LiPdAl2 in #225 by DFT (PBEsol) -> phonon contribution to the resistivity at T = 300 K along the best-conducting axis 5.84 μΩ cm, ρ_max/ρ_min over crystal directions 1.00, ρ_ph(77 K) from Ziman's resistivity formula 0.71 μΩ cm, temperature coefficient of the phonon-limited resistivity at 300 K 0.39 % per K, electron mean free time in the Drude model at 300 K 16.5 fs, plasma frequency (PBEsol) 7.13 eV